With GW (G0W0 from HSE06), we obtain for NaTlZnS2 in C2/m, monoclinic (fixed NaTlCdS2 cell) a computed band gap of 2.6 eV. With DFT (r2SCAN), we obtain for a film of MoNi3 on GaAs(110) an interface energy of 0.97 J/m². Calculations on W6PCl17 in C2 with hybrid DFT (HSE06) yield a computed least direct gap of 1.49 eV. Calculations on TiGeSe3 in Pnma with r2SCAN+rVV10 yield an energy above hull of 10 meV/atom, a cohesive energy of 4.29 eV/atom and a density of 5.00 g/cm³. With SevenNet-l3i5 (machine-learned potential), we obtain for MoPd3 in R-3m, rhombohedral a volume of 15 Å³/atom. Calculations on electrons in La4O4Se2S in Amm2 with HSE06+SOC yield a Seebeck coefficient at 300 K (doping 1e+18 per cm³) of -468 μV/K, a Seebeck coefficient at 300 K (doping 1e+19 per cm³) of -275 μV/K, a Seebeck coefficient at 300 K (doping 1e+20 per cm³) of -121 μV/K and a Seebeck coefficient at 300 K (doping 1e+21 per cm³) of -37 μV/K. With DFT (r2SCAN), we obtain for 10H-silicon carbide in P3m1, trigonal (at 300 kelvin) a median free path (heat carriers) of 640 nm, a median speed (heat carriers) of 6.9 km/s and a median lifetime (heat carriers) of 98 ps. With r2SCAN+rVV10, we obtain for aluminum oxychloride (AlOCl) in Pmmn, orthorhombic a rms displacement along one axis at 0 K (Al) of 0.045 Å, a rms displacement along one axis at 0 K (O) of 0.051 Å and a rms displacement along one axis at 0 K (Cl) of 0.053 Å. With PBEsol+SOC, we obtain for Sr2VWO6 in Fm-3m, cubic (remark: not the ground state) a computed band gap of 0.0 eV. Calculations on HfZrSe4 in C2/m, monoclinic with r2SCAN+SOC yield a valence split off energy of 0.50 eV, a valence spin splitting of 0.00 meV, a valence spin splitting coefficient α of 0.00 eV Å, a conduction spin splitting of 0.00 meV and a conduction spin splitting coefficient α of 0.00 eV Å. Calculations on Sc2Pd3In2 in R-3m, rhombohedral with DFT (r2SCAN) yield a field gradient Vzz (Sc) of 4.20 ×10²¹ V/m², a field gradient's asymmetry (Sc) of 0.00, a quadrupole coupling size (Sc) of 22.3 MHz, a highest NQR line (Sc) of 4.78 MHz, a field gradient Vzz (In) of -8.46 ×10²¹ V/m² and a field gradient's asymmetry (In) of 0.00. Calculations on CaScO(AsO4) in C2/c with DFT (r2SCAN) (remark: elastically unstable) yield an elastic constant (C44) of 27.0 GPa, an elastic constant (C55) of 64.5 GPa, an elastic constant (C66) of 20.1 GPa, an elastic constant (C15) of 25.6 GPa, an elastic constant (C25) of 1.4 GPa and an elastic constant (C35) of -16.1 GPa.